[r2SCAN meta-GGA] ordered Hf0.5Ti0.5CoSb in Pm: electron density-of-states effective mass = 3.8 m₀, 300 K effective density of conduction-band states N_C = 1.9e+20 cm⁻³, energy separation between the two lowest conduction bands = 0.00 eV, m_h* = 1.5 m₀, valence-band density-of-states effective mass = 4.4 m₀, valence band effective density of states N_v at 300 K = 2.3e+20 cm⁻³
[r2SCAN meta-GGA] CsRbHfO3 in C2/c: electron density-of-states effective mass = 0.44 m₀, 300 K effective density of conduction-band states N_C = 7.2e+18 cm⁻³, energy separation between the two lowest conduction bands = 1.17 eV, m_h* = 3.2 m₀, valence-band density-of-states effective mass = 5.3 m₀, valence band effective density of states N_v at 300 K = 3.1e+20 cm⁻³